Computed values

Cs2 F6 Ge1 (Fm-3m, no. 225) | r2SCAN | calculated density 4.181 g cm⁻³ | ⟨d_NN⟩ 2.121 angstrom | lattice constant a 8.957 angstrom | average distance from the Ge site to its 6 nearest neighbors 1.814 angstrom; vs experiment: density = 4.1 g/cm³ (298 K), a = 9.01 Å (K2PtCl6 type (J1_1))
LuOBr (Pmmn) | r²SCAN+D4 | calculated minimum direct energy gap 5.11 eV
silver iron chloride (AgFeCl5) (C2/m, no. 12) | r²SCAN+rVV10 | magnetization M 0.57 μB/atom
I3 Sb1 Tl6 (Fm-3m, no. 225) | PBE | magnetization M 0.00 μB/atom
thorium molybdenum carbide (Th2MoC2) (I4/mmm, no. 139) | PET-OMat, quasi-harmonic to first order (on a structure that the potential relaxed and DFT didn't) | MLIP-predicted CLTE at T = 300 K, averaged over the three axes 5.2 ppm/K | mean α_L (ML potential, 300–1000 K) 5.8 ppm/K | MLIP-predicted mode-averaged Gruneisen parameter at T = 300 K 1.14 | a-axis CTE at 300 K (MLIP) 5.1 ppm/K | MLIP-predicted axial thermal expansion coefficient α_b at 300 K 5.1 ppm/K | α_c (300 K, MLIP) 5.5 ppm/K
BaSnTeS (P4mm) | r²SCAN+rVV10 | heat of formation -1.33 eV atom⁻¹
Np-Os-Zn compound NpOsZn (R3m, no. 160) | PBE | calculated density 15.08 g cm⁻³ | formation energy with respect to competing phases 51 meV atom⁻¹ | cohesive energy 4.87 eV atom⁻¹ | total density of states (TDOS) at E_F 1.96 per eV per atom
KBiO2 (P63/mmc) | SevenNet-l3i5 (machine-learned potential) | heat of formation -1.07 eV atom⁻¹
potassium lutetium sulfide (KLuS2) (R-3m, no. 166) | r²SCAN+rVV10 | heat of formation -2.17 eV atom⁻¹
KNaSb2S4 (P1) | HSE06 | calculated energy gap 2.06 eV
calcium neptunium boride (CaNp2B6) (P6/mmm, no. 191) | r2SCAN | calculated energy gap 0.00 eV
HfWTiC (P-6m2) | r2SCAN | calculated energy gap 0.00 eV